DFT results

[r2SCAN] SrYAu2Cu2 (P-3m1): density of electronic states g(E) within roughly 0.2 eV on either side of the Fermi level = 0.573 states/eV per atom, directionally averaged bare plasma frequency = 4.771 eV, intraband plasma energy for polarisation parallel to the basal plane = 5.387 eV, c-axis Drude plasma frequency = 3.200 eV, ρ × λ (directional average) = 12.14 10⁻¹⁶ Ω m², basal-plane ρλ = 10.27 10⁻¹⁶ Ω m²
[r²SCAN with HSE06 band edges] interface between Ti2N and AlGaN2 (000-1) (remark: this method failed its lab check): n-type Schottky barrier = 1.54 eV, p-type Schottky barrier = 2.64 eV
[r²SCAN with HSE06 band edges] alpha-calcium silicon nitride, Tb_Ca, Wyckoff 8c, x = 0.15, y = 0.23, z = 0.19, in the chemical potential limit that most favors the defect (remark: further charges may be stable): formation energy (EF = Eg/2) = 0.11 eV
[r²SCAN+U] Fe1 Li1 Mn1 O4 (No. 74), at a temperature of 600 K: cutoff frequency for 50% of the phonon heat transport = 77 cm^-1, cutoff frequency for 90% of the phonon heat transport = 189 cm^-1
[r2SCAN] zinc-blende GeSi (No. 216): energy separation ΔE to the next valence band = 0.00 eV
[r²SCAN+rVV10 with HSE06 band edges] calcium selenogallate (No. 97), Se_i: number of unpaired electrons (q = +2) = 0.00, number of unpaired electrons (q = +1) = 1, number of unpaired electrons (q = 0) = 0.00, number of unpaired electrons (q = -1) = 1, number of unpaired electrons (q = -2) = 0.00
[r²SCAN+U+rVV10] Br6 K1 Mn1 Tl2 (No. 2): energy above the convex hull = 94 meV per atom, ρ = 5.01 g/cm³, SOC-corrected formation energy = -1.068 eV per atom
[HSE06] HZO (No. 7), H_i–Mg_Hf complex, ordered alloy structure: net magnetic moment of the defect with charge -1 = 0 Bohr magnetons, net magnetic moment of the defect with charge -3 = 0 Bohr magnetons
[r2SCAN] Ba1 Ga4 (No. 139): average phonon frequency of the Ba atoms = 91 cm^-1, average phonon frequency of the Ga atoms = 130 cm^-1
[r²SCAN+U] O8 Sr1 Ti4 (No. 2): mean on-site force constant Φii of Sr = 100 N/m, mean on-site force constant Φii of Ti = 324 N/m, mean on-site force constant Φii of O = 199 N/m
[r²SCAN+rVV10] NaMn2GaSe4 (Pmn21): energy above the convex hull = 34 meV per atom, energy of cohesion = 3.67 eV per atom, ρ = 4.20 g/cm³
[r2SCAN] Cs1 O8 S2 Y1 (No. 147): electric field gradient (EFG) Vzz at cesium nuclei = 5.26 ×10²¹ V/m², ηQ(Cs) = 0.00, Cs NQCC (absolute value) = 0.436 MHz, highest Cs NQR frequency = 0.093 MHz, electric field gradient (EFG) Vzz at yttrium nuclei = -1.49 ×10²¹ V/m², ηQ(Y) = 0.00